DFT results

Within HSE06, NaZn2AlO4 [I-4] is found to have a magnetic moment of 0.00 μ_B/atom.